Computed values

[r2SCAN meta-GGA] LaNiRhSnP (P4/nmm): reflectance (450 nm) = 42 %, reflectance (550 nm) = 49 %, reflectance (633 nm) = 50 %, reflectance (650 nm) = 50 %
[r2SCAN+rVV10] amorphous In74Al13Hf13 oxide (remark: a learned potential made the glass): harmonic heat capacity (100 K) = 0.158 J/(g K), harmonic heat capacity (150 K) = 0.232 J/(g K), harmonic heat capacity (200 K) = 0.289 J/(g K), harmonic heat capacity (250 K) = 0.331 J/(g K), harmonic heat capacity (300 K) = 0.362 J/(g K), harmonic heat capacity (400 K) = 0.400 J/(g K)
[r2SCAN meta-GGA] SrCu3Ru4O12 (Im-3): mean phonon frequency (Sr) = 154 cm-1, mean phonon frequency (Cu) = 233 cm-1, mean phonon frequency (Ru) = 239 cm-1, mean phonon frequency (O) = 436 cm-1
[r2SCAN+rVV10] NbNi₂S₃ (P2₁/m): states at the Fermi level per eV per atom of its element (Ni 3d) = 0.81, states at the Fermi level per eV per atom of its element (Nb 4d) = 0.41, states at the Fermi level per eV per atom of its element (S 3p) = 0.32
[r2SCAN meta-GGA] NbGe2 (I4/mmm), no spin: formation energy = -0.24 eV/atom [experimental value: NbGe2 (P6222): formation enthalpy -20.8 kcal/mol (298 K)]
[rVV10] BiSb₅Se₆Te₃ (P1), neutral missing selenium atom (VSe) (site 4 of 6), pure-element reservoirs, 30-atom supercell: formation energy = 1.43 eV
[r2SCAN meta-GGA] AgRhS₂ (P2₁/m): hole mass (at 7° from the normal to the ab plane) = 0.96 m_e, hole mass (along b) = 1.6 m_e, hole mass (at 7° from a) = 1.8 m_e
[r2SCAN meta-GGA] Bi₂Ge₃S₆ (C2/m): electrons per atom (filled shells, S 3p) = 4.6, band centre from the valence band top (filled shells, S 3p) = -3.25 eV
[r2SCAN meta-GGA] LaYIrGe₂ (C2/m): bulk modulus = 89 GPa
[EAM (force field)] L12 TiAl3 (Pm-3m): volume = 16.6 Å³/atom
[AM05] In₃PS₃ (Cm): volume = 27.1 Å³/atom
[HSE06 hybrid DFT] GaAl2P3 (Cc), interstitial P (remark: further charges may be stable): transition level above valence band (+1/-1) = 1.25 eV, transition level below conduction band (+1/-1) = 1.04 eV
[r2SCAN meta-GGA] FeAl₆ (Cmcm), aluminum-site zirconium (ZrAl) (site 2 of 3), substitution level 1/24: substitution energy = -0.32 eV
[r2SCAN meta-GGA] Ti₃Ni₅ (P4/mmm): volume = 12.5 Å³/atom
[r2SCAN meta-GGA] Ba₈RhAu₂Sn (P2/m): field gradient Vzz (Rh) = -2.56 ×10²¹ V/m², field gradient Vzz (Sn) = 14.2 ×10²¹ V/m², field gradient's asymmetry (Sn) = 0.72
[HSE06 hybrid DFT] BaDy₂Se₄ (Pnma) (remark: 4f levels left out): computed band gap = 2.09 eV
[r2SCAN meta-GGA] MgIr₂Sn (P4/mmm): bulk modulus = 192 GPa
[PET-MAD-S 1.6 (machine-learned potential)] TaNb3V2C3 (P3m1): formation energy = -0.58 eV/atom
[r2SCAN+rVV10] Sr2HfS4 (Pbam), at 300 K: lattice thermal conductivity = 2.7 W/(m K), isotopically pure lattice thermal conductivity = 2.7 W/(m K), lattice thermal conductivity in 100 nm grains = 2.0 W/(m K), lattice thermal diffusivity = 1.7 mm²/s, isochoric heat capacity = 1.56 MJ/(m³ K), heat capacity weighted anharmonic linewidth percent of frequency = 4.0
[r2SCAN meta-GGA] Mg₂Rh₄InGe (P4/mmm): interband ε2 (0.5 eV) = 22, interband ε2 (0.75 eV) = 20, interband ε2 (1 eV) = 24, interband ε2 (1.25 eV) = 26, interband ε2 (1.5 eV) = 23, interband ε2 (2 eV) = 19
[r2SCAN meta-GGA] Ti4Rh5Zn (P4/mmm): unscreened plasma energy of free electrons = 4.21 eV, least unscreened plasma energy over polarisations = 1.49 eV, lowest plasmon = 11.54 eV, sunlight absorbed by an opaque piece = 46 %, daylight through a 10 nm film = 25 %, width of hyperbolic range = 0.00 eV
[r2SCAN meta-GGA] Mo₂CoNi₂Si₄ (112̄0) surface (P3̄m1), film 3.8 angstroms in thickness: mean distance to the nearest neighbour = 2.254 Å, distance between the film's outermost nuclei = 2.414 Å, shortest distance between two atoms = 2.190 Å
[r2SCAN+rVV10] La₆P₅ (C2/m): elastic constant (C46) = 15.7 GPa
[PET-MAD-S 1.6 (machine-learned potential)] Cd₂SPo (I4̄2d): shear modulus (Hill average) = 13.48 GPa, Young's modulus (Hill average) = 36.81 GPa, elastic constant C11 = 56.50 GPa, elastic constant C12 = 39.96 GPa, elastic constant C13 = 40.43 GPa, elastic constant C33 = 55.12 GPa
[r2SCAN meta-GGA] La₄Fe₂Sn₅ (P1̄): sizes of spin moments (with spin-orbit coupling, Fe) = 2.74 μB
[DFT (PBEsol)] BeCu₂PbSe₄ (I4̄2m): lowest optical phonon at the zone centre (negative if imaginary) = 55.38 cm⁻¹
[r2SCAN meta-GGA] SrPdBN (P4/nmm): density = 6.13 g/cm³, energy above competing phases = 17 meV/atom, cohesive energy = 5.21 eV/atom, states at Fermi level = 0.05 per eV per atom
[r2SCAN meta-GGA] BiScO₄ (311) surface (Cmmm), outermost layer O, subsurface O and BiSc, from the bulk band edges: surface ionization energy = 6.42 eV
[HSE06 + spin-orbit coupling] O3-NaRhO₂, holes in the valence band: highest power factor over relaxation time (300 K) = 23 ×10¹⁰ W/(m K² s), highest power factor over relaxation time (600 K) = 36 ×10¹⁰ W/(m K² s), highest power factor over relaxation time (900 K) = 43 ×10¹⁰ W/(m K² s)
[r2SCAN meta-GGA] Mg3HfTi2Zr3Pd3 (Cmm2): formation energy = -0.38 eV/atom
[r2SCAN meta-GGA] VSn₃S₆Se₂ (Cm): lattice constant a = 12.47 Å, lattice constant b = 7.569 Å, lattice constant c = 7.251 Å
[r2SCAN meta-GGA] Sc₆Al₂N (Fm3̄m): reflectance (450 nm) = 53 %, reflectance (550 nm) = 46 %, reflectance (633 nm) = 55 %, reflectance (650 nm) = 59 %